Simulation summary

The (111) surface of tetragonal OsPtAl2 in P4/mmm was studied in r2SCAN, where its E_surf equals 2.02 J/m2. An isolated sheet of rhombohedral CdCl2 in R-3m (N = 2 layers) was studied in PET-MAD-S 1.6+D3(BJ) (machine-learned potential), where its cleaving energy equals 0.23 J/m2. Within r2SCAN, tetragonal LaRhSi in P4/nmm is found to have a λ_dip (reflectance) of 560 nm and a reflectance at the dip of 44 %. rhombohedral Cs3Ac3ThSe8 in R-3m was studied in r2SCAN+rVV10, where its energy above the hull (EAH) equals 33 meV per atom, its cohesive energy (E_coh) equals 4.86 eV/atom, its theoretical density equals 5.40 g/cc and its DFT+SOC formation energy equals -2.070 eV/atom. hexagonal Sc4GaSiC2 in P-6m2 was studied in r2SCAN, where its unscreened intraband plasma energy equals 4.35 eV, its minimum principal-axis bare plasma energy ħω_p,min equals 0.35 eV, its lowest plasmon energy equals 13.17 eV, its quasi-static Q_LSPR (−ε1/ε2) at 633 nm equals 0.17, its total solar absorptance of an opaque surface equals 46 % and its T_vis of a 10 nm film equals 35 %. triclinic Mg4Al11Ge4BN20 in P1 was studied in r2SCAN, where its theoretical density equals 3.81 g/cc, its energy relative to the most stable decomposition products equals 59 meV per atom and its cohesive energy (E_coh) equals 5.30 eV/atom. tetragonal Zr2RhGe2 in P4/mbm was studied in r2SCAN, where its imaginary part of the interband dielectric function at 3 eV equals 17 and its imaginary part of the interband dielectric function at 5 eV equals 12. tetragonal PdSn4 in P4/nbm was studied in r2SCAN, where its principal EFG component Vzz at the Pd site equals 0.40 ×10²¹ V/m², its Pd-site field-gradient asymmetry parameter equals 0.00, its magnitude of e²qQ/h at the Pd site equals 6.31 MHz, its maximum palladium nuclear quadrupole resonance (NQR) frequency equals 1.89 MHz, its principal EFG component Vzz at the Sn site equals 7.72 ×10²¹ V/m² and its Sn-site field-gradient asymmetry parameter equals 0.57. Within r2SCAN+rVV10, tetragonal Na2ZnGe2Se6 in I4/mcm is found to have a heat of formation of -0.72 eV/atom. CuTa2S4 in P3m1 was studied in r2SCAN+rVV10, where its principal EFG component Vzz at the Cu site equals -4.34 ×10²¹ V/m², its Cu-site field-gradient asymmetry parameter equals 0.00, its magnitude of e²qQ/h at the Cu site equals 23.1 MHz and its maximum copper nuclear quadrupole resonance (NQR) frequency equals 11.5 MHz. hexagonal Hf4SiB7 in P-6m2 (spin-orbit: if heavy) was studied in Ziman's formula (on r2SCAN's electron-phonon coupling, with PBEsol's spin-orbit correction), where its temperature coefficient of the phonon-limited resistivity at 300 K equals 0.471 % per K. Within r2SCAN+rVV10, monoclinic LaGeSe3 in P21/c is found to have a bulk modulus K of 46 GPa. orthorhombic CuGaSeS in I212121 was studied in r2SCAN, where its theoretical density equals 5.04 g/cc, its energy relative to the most stable decomposition products equals 8 meV per atom and its cohesive energy (E_coh) equals 3.69 eV/atom. monoclinic As2Se2S in P21/c was studied in r2SCAN+rVV10, where its volume per atom equals 25.5 Å³ per atom. Within r2SCAN, monoclinic Ta2Te3 in C2/m is found to have a temperature coefficient of resistivity at 300 K of 0.34 % per K, an electrical resistivity at 77 K of 46 micro-ohm cm, a resistivity of a 8 nm nanowire along the most favorable of the three axes at 300 K of 180 micro-ohm cm, an electronic mean free path λ at T = 300 K weighted by contribution to the current of 2.9 nm, a Drude relaxation time at 300 K of 8.6 fs and a Wiedemann–Franz electronic thermal conductivity at 300 K of 3.4 W m-1 K-1. GeTaSe4 in C2/m was studied in r2SCAN+rVV10, where its minimum tantalum–selenium bond distance d_min equals 2.58 Å and its minimum germanium–selenium bond distance d_min equals 2.60 Å.